Computed values

Cd2Mg2Se3Te [No. 156] by PET-MAD-S 1.6 (machine-learned potential) -> unit cell volume 233.4 Å³, number of formula units Z 1
cubic SRO by BLYP (remark: doubtful) -> unit cell volume 65.09 Å³, number of formula units Z 1
CdMg5Te6 [No. 156] by DFT (r2SCAN) -> unit cell volume (Z = 1) 407.6 Å³
purple plague (AuAl2) [No. 225] by DFT (LDA) -> unit cell volume 211.1 Å³, number of formula units Z 4
Cs2H2S [No. 139] by DFT (PBEsol) -> unit cell volume (10 atoms) 255.9 Å³, volume per atom 25.59 Å³
Sc2AsO2 [I4/mmm] by SCAN+rVV10 -> unit cell volume (Z = 2) 151.3 Å³
KSr2Ni2O6 [P-1] by r²SCAN+U -> unit cell volume 284.7 Å³, number of atoms in the cell 22, volume per atom 12.94 Å³
AuAlS2 [No. 13] by DFT (PBEsol) -> unit cell volume (8 atoms) 147.4 Å³, volume per atom 18.42 Å³
MoSeTe [No. 186] by rev-vdW-DF2 -> unit cell volume 137.7 Å³, number of formula units Z 2, volume per atom 22.94 Å³
Ti2TaPt5 [No. 72] by DFT (r2SCAN) -> unit cell volume 503.0 Å³, number of formula units Z 4, volume per atom 15.72 Å³
Mg2SnSe4 [Fd-3m] by DFT (LDA) -> unit cell volume (56 atoms) 1340 Å³, volume per atom 23.93 Å³
SrCaHfIrO6 [No. 82] by MACE-MPA-0 (machine-learned potential) -> unit cell volume (Z = 2) 258.0 Å³, volume per atom 12.90 Å³
Sr2FeSnO5 [Ima2] by r²SCAN+U -> unit cell volume 523.4 Å³, number of atoms in the cell 36
δ-FeAl3Si2 [No. 60] by DFT (r2SCAN) -> unit cell volume 341.3 Å³, number of formula units Z 4
Li2S (lithium sulfide) [No. 224] by PET-OMAD-S (machine-learned potential) -> unit cell volume (6 atoms) 138.9 Å³
SrPtGe3 [I4mm] by r²SCAN-L -> unit cell volume (10 atoms) 210.0 Å³
ordered Mg0.25Hg0.75S [No. 156] by MACE-MPA-0 (machine-learned potential) -> unit cell volume 208.7 Å³, number of atoms in the cell 8
double perovskite barium iron molybdate by DFT (PBEsol) -> unit cell volume 520.3 Å³, number of formula units Z 4
GdIBr2 [C2/m] by r²SCAN+rVV10 -> unit cell volume 612.5 Å³, number of atoms in the cell 16, volume per atom 38.28 Å³
Li2SnBr4Cl2 [No. 139] by MACE-MPA-0 (machine-learned potential) -> unit cell volume (18 atoms) 558.1 Å³, volume per atom 31.00 Å³
Re2P [No. 62] by HSEsol -> unit cell volume (12 atoms) 159.0 Å³
Ag2HgGeS2Se2 [No. 5] by MACE-MPA-0 (machine-learned potential) -> unit cell volume 410.4 Å³, number of atoms in the cell 16, volume per atom 25.65 Å³
PbCd2Se2Te [No. 156] by DFT (PBEsol) -> unit cell volume 154.6 Å³, number of formula units Z 1, volume per atom 25.77 Å³
ordered W0.125Mo0.875 [No. 225] by EAM (force field) -> unit cell volume (32 atoms) 555.7 Å³